Calculated properties

At the BEEF-vdW level, AgIr2Mg3 (P4/mmm, no. 123) shows a cell volume per atom of 16.4 Å3/atom.
According to r²SCAN, Sn3AuPt4Sr2 (P-4m2, no. 115) has a σ_abs/V for a small spherical nanoparticle in water at λ = 400–700 nm of 27 μm²/μm³ and a σ_abs/V for a small spherical nanoparticle in water at λ = 700–1350 nm of 6.1 μm²/μm³.
At the r²SCAN level, ZrHfAs2Te2 (Imm2, no. 44) shows a Hf 5d orbital occupancy per atom of 3.0, a normalized first moment of the occupied Hf 5d projected density of states about EF of -2.85 eV, a Zr 4d orbital occupancy per atom of 3.0, a normalized first moment of the occupied Zr 4d projected density of states about EF of -2.48 eV, an As 4s orbital occupancy per atom of 1.7 and a normalized first moment of the occupied As 4s projected density of states about EF of -10.61 eV.
At the r²SCAN level, Rh2NdGe2 (I4/mmm, no. 139) shows a σ_abs/V for a small spherical nanoparticle in water at λ = 400–700 nm of 19 μm²/μm³ and a σ_abs/V for a small spherical nanoparticle in water at λ = 700–1350 nm of 6.0 μm²/μm³.
At the r²SCAN+rVV10 level, C14H10F4I2N6 (P21/c, no. 14) shows an average C Bader charge of 0.55 e, an average H Bader charge of 0.24 e, an average N Bader charge of -1.31 e, an average I Bader charge of 0.29 e and an average F Bader charge of -0.69 e.
At the r²SCAN level, CuFeCaC (P4/nmm, no. 129) shows an average Ca Bader charge of 1.35 e, an average Fe Bader charge of 0.57 e, an average Cu Bader charge of -0.56 e and an average C Bader charge of -1.37 e.
At the r²SCAN+U level, WO5P (Fddd, no. 70) shows a m*_DOS (electrons) of 2.5 m0, an effective conduction band density of states (300 K) of 9.8e+19 cm⁻³, a gap to the next-higher conduction band in the same spin channel of 0.15 eV, a mh of 2.6 m0, a density of states effective mass of holes of 4.6 m0 and a Nv at 300 K of 2.5e+20 cm⁻³.
At the r²SCAN+U+rVV10 shifted to the HSE06 gap level, NiBrCl (Pmn21, no. 31) shows a refractive index at 589 nm for light polarized along a of 2.10, an index of refraction for b-polarized light (589 nm) of 2.09 and a refractive index along the c axis at 589 nm of 2.02.
According to r²SCAN+rVV10, LaZr4Se8 (R-3m) has a bulk elastic modulus of 51 GPa.
According to LDA, La2PTe (R-3m, no. 166) (fixed La2AsTe cell) has a N(E) within ~0.2 eV of EF of 0.402 states/eV per atom and an average vF of 5.802 10⁵ m/s.
According to r²SCAN, GaRh3Pu2 (R-3m, no. 166) has a shortest Rh–Ga bond length of 2.54 Å and a shortest Pu–Rh bond length of 2.92 Å.
According to r²SCAN+rVV10, neutral v_As in SnHg2SiAs4 (I-4, no. 82) (As-rich limit) has a formation energy E_f of 1.60 eV.
According to r²SCAN, CuSiAsTe (R3m) (remark: without LO-TO splitting) has a highest optical phonon frequency at Γ of 366 cm⁻¹.
According to r²SCAN, Tb2Te4O11 (C2/c) (at 600 K) has a 100 × F_cubic/F_harmonic at classical thermal displacements of 22, a percentage contribution of four-phonon processes to the scattering of heat-carrying phonons of 16 and a coherence contribution to lattice thermal conductivity in percent of 38.
At the r²SCAN level, U3MgRb4O12 (Im-3m, no. 229) shows a Rb 4p orbital occupancy per atom of 5.9, a VBM-referenced center of mass of the occupied Rb 4p partial DOS of -8.54 eV, a U 6d orbital occupancy per atom of 1.7, a VBM-referenced center of mass of the occupied U 6d partial DOS of -2.80 eV, a U 5f orbital occupancy per atom of 2.5 and a VBM-referenced center of mass of the occupied U 5f partial DOS of -1.61 eV.
According to r²SCAN+rVV10, Tl3BSe2S (P21/m) has a principal component of the electric field gradient at the sulfur site of -6.15 ×10²¹ V/m², a S-site field-gradient asymmetry parameter of 0.61, a S NQCC (absolute value) of 10.3 MHz and a highest zero-field quadrupole resonance frequency of the S nuclei of 5.47 MHz.